First-principles data

Crystal  Symmetry  System  Functional  Total magnetization for charge state q = +2 [μB]  Total magnetization for charge state q = +1 [μB]  Total magnetization for charge state q = 0 [μB]  Total magnetization for charge state q = -1 [μB]  Total magnetization for charge state q = -3 [μB]
monoclinic HfO2  P21/c  Ca on Hf's site next to interstitial Cu  HSE06  1  0  1  0  0